crystal	space group	case	functional	remark	result
Zn5InTe6	R3m	-	r²SCAN	-	shear modulus 22 GPa; Young's modulus 58 GPa
Tl2InNpO6	#225	-	r²SCAN	-	formation energy -1.88 eV per atom
InAl2N3	#36	-	derived from a search for surface states (r2SCAN)	may differ on a face or cut of like energy	share of the crystal's semilocal gap that the face keeps 67 %
Rb2Cu2GeCl6	#12	-	r2SCAN+rVV10	-	energy above hull 88 meV/atom; cohesive energy 3.30 eV/atom; density 3.35 g/cm³
NbSBr	#216	-	r²SCAN	-	volume 23.0 Å³ per atom
Y4Ru3Ga	#123	-	r²SCAN	-	reflectance (450 nm) 42 %; reflectance (550 nm) 48 %; reflectance (633 nm) 55 %; reflectance (650 nm) 56 %
Ag6TaVSe8	#115	-	r2SCAN+rVV10	-	quadrupole coupling size (V) 0.144 MHz; highest NQR line (V) 0.031 MHz
SnGeS3	P21/c	Ge on Sn's site, in the growth that favours it most	r2SCAN+rVV10 with HSE06 band edges	-	formation energy with Fermi level at valence band top (charge 0) 0.20 eV; formation energy with Fermi level at valence band top (charge -1) 2.03 eV; formation energy with Fermi level at valence band top (charge -2) 3.02 eV